Simulation summary

PBEsol gives HfZrN (#156) (remark: without LO-TO splitting) a highest optical phonon frequency at Γ of 515 cm^-1.